First-principles data

Crystal, Space group, System, Method, Remark, Result
tetragonal Ba2CuO2F2, "I4/mmm, #139", -, DFT (r2SCAN), -, gap slope with pressure 4.6 meV/GPa; calculated gap slope with log volume -0.40 eV; calculated least direct gap slope with log volume -0.58 eV; log moment slope with log volume 0.14; hydrostatic bulk modulus 87.4 GPa
Sr2MnO3, Pca21, -, DFT (r2SCAN), -, shear modulus 45 GPa; Young's modulus 116 GPa
rhombohedral KBaIn2Nb4O12, "R-3m, #166", -, DFT (r2SCAN), -, root-mean-square Fermi velocity 5.03 10⁵ m/s
Ti2Co7, Fmmm, -, DFT (r2SCAN), -, volume 12.0 Å³ per atom
HfTiC, Fmmm, -, PET-OMat-S (machine-learned potential), -, lowest optical phonon at the zone centre (negative if imaginary) 58.69 cm⁻¹
rock-salt LuS, Fm-3m, -, DFT (r2SCAN), -, states at the Fermi level per eV per atom of its element (Lu 5d) 0.65; states at the Fermi level per eV per atom of its element (Lu 4f) 0.003; states at the Fermi level per eV per atom of its element (S 3p) 0.075
triclinic C18H30Br2N6O8, "P-1, #2", -, r²SCAN+rVV10, -, mean Bader charge (C) 0.48 e; mean Bader charge (H) 0.30 e; mean Bader charge (O) -1.24 e; mean Bader charge (N) -1.04 e; mean Bader charge (Br) -0.74 e
Y2Si2O7, P21/m, +0.5% biaxial strain in the (010) plane, DFT (PBEsol), -, electron effective mass 0.47 electron masses
La3Sb5O12, I-43m, -, DFT (r2SCAN), -, bulk over shear modulus 1.51; longitudinal sound speed 4.34 km/s; transverse sound speed 2.58 km/s; mean sound speed 2.85 km/s; Debye temperature 327 K; minimum lattice thermal conductivity 0.78 W/(m K)
monoclinic TaPd2Cu2, "C2/m, #12", -, DFT (r2SCAN), -, quadrupole coupling size (Pd) 92.5 MHz; highest NQR line (Pd) 27.6 MHz; field gradient Vzz (Cu) -2.35 ×10²¹ V/m²; field gradient's asymmetry (Cu) 0.77; quadrupole coupling size (Cu) 12.5 MHz; highest NQR line (Cu) 6.85 MHz
orthorhombic LiEuO2, "Pnma, #62", -, DFT (r2SCAN), -, rms displacement along one axis at 0 K (Li) 0.087 Å; rms displacement along one axis at 0 K (Eu) 0.033 Å; rms displacement along one axis at 0 K (O) 0.060 Å
KBe2(BO3)F2, R-3c, electrons, HSE06+SOC, -, Seebeck coefficient at 600 K (doping 1e+18 per cm³) -515 μV/K; Seebeck coefficient at 600 K (doping 1e+19 per cm³) -319 μV/K; Seebeck coefficient at 600 K (doping 1e+20 per cm³) -142 μV/K
baddeleyite-type NbON, "P21/c, #14", -, DFT (r2SCAN), -, static dielectric constant 29.8
CsRb2AlF6, R-3m, -, hybrid DFT (HSE06), -, calculated band gap 7.65 eV
orthorhombic Cs(NH3)NH2, "Pnma, #62", p-type transport, r²SCAN+SOC, "The holes are so heavy that they may hop rather than move in bands, which the calculation assumes", Seebeck coefficient at 300 K (doping 1e+18 per cm³) 785 μV/K; Seebeck coefficient at 300 K (doping 1e+19 per cm³) 586 μV/K; Seebeck coefficient at 300 K (doping 1e+20 per cm³) 387 μV/K; Seebeck coefficient at 300 K (doping 1e+21 per cm³) 182 μV/K
tetragonal YV2Ga2, "I4/mmm, #139", -, DFT (r2SCAN), -, lowest optical phonon at the zone centre (negative if imaginary) 141.0 cm⁻¹